First-principles data

Compound	Symmetry	Theory	Remark	Result
MnFe₂Si	Fm-3m	PBE	other calculations of this phase find no net moment	total spin moment 3.00 μB/formula unit
Ni₃V₂O₈	Cmce	r2SCAN+rVV10	-	net moment per formula unit 2.00 μB
Mn₅Fe₂	C2/c	r²SCAN	-	total magnetic moment per formula unit 0.00 μB
MoRh₂Al	I4/mmm	LDA	-	total spin moment 0.00 μB/formula unit
KRh₂Ge₂	I4/mmm	r²SCAN	-	total spin moment 0.00 μB/formula unit
ZrTi₆Sn₄	R-3m	r2SCAN+rVV10	the magnetic order is undecided	total spin moment 0.00 μB per formula unit
Pb₂FeNbO₆	P4/mmm	HSEsol	another spin order may be lower	magnetic moment 5.0 μB/formula unit
CoPt₇Si₂	I4/mmm	PBEsol	another spin order may be lower	total magnetic moment 2.74 μB/formula unit
MgMn₂Cl₆	C2/m	MS-B86bl	not the ground state	total spin moment 10.00 μB per formula unit
NiTiCl₆	R3	rev-vdW-DF2	another spin order may be lower	magnetic moment 2.0 μB/formula unit
NbSe₂Cl₂	C2/m	PBE	-	net magnetic moment 0.00 μB/formula unit
Na2LiCeBr6	P21/c	r2SCAN+U	-	total magnetic moment per formula unit 1.0 μ_B